Calculated properties

According to PBE+U, Cr6MoO16Sr4 (No. 5) has a cell volume V of 975.8 Å³ and a number of atoms in the cell of 54.
At the DFT-HSE06 level, MgTiF6 (Fm-3m) shows a cell volume V of 456.2 Å³ and a number of formula units Z of 4.
At the DFT-r2SCAN level, SmNi4In (F-43m) shows a cell volume V (24 atoms) of 348.7 Å³.
According to rVV10, MoSi2-type Al2Os has a cell volume V of 85.62 Å³ and a number of formula units Z of 2.
At the BEEF-vdW level, MoTa2VC3 (R3m) shows a cell volume V (hexagonal axes, 21 atoms) of 242.5 Å³ and a volume per atom of 11.55 Å³.
According to DFT-r2SCAN, CrMo2Ni3Si3 (No. 62) has a cell volume V of 449.6 Å³ and a number of formula units Z of 4.
At the GFN1-xTB (tight binding) level, InN (No. 194) shows a cell volume V of 60.61 Å³, a number of atoms in the cell of 4 and a volume per atom of 15.15 Å³.
According to DFT-r2SCAN, AlNi (No. 12) has a cell volume V (8 atoms) of 95.52 Å³.